1. Sn2SSe3 [Cm], sheet, 1 layer: rVV10 (remark: doubtful) surface EA 5.47 eV